Simulation summary

## Hf6PtSn (space group P-3, No. 147), biaxially strained by +4.5% in the (0001) plane, cell otherwise fixed
PET-OMat-S (machine-learned potential) results
energy relative to the unstrained cell: 64.51 meV/atom
mean in-plane stress, positive in tension: 9.979 GPa

## NaBiCrMoO8 (space group I-4)
HSE06 results
calculated least direct gap: 3.15 eV
calculated band gap with spin-orbit coupling: 2.81 eV
calculated least direct gap with spin-orbit coupling: 3.03 eV

## VSn4 (space group Im-3m)
r2SCAN results
nearest neighbours (V–Sn): 2.75 Å

## BaMg3Au2 (space group P6/mmm, No. 191)
r2SCAN results
states at Fermi level with spin-orbit coupling: 0.49 per eV per atom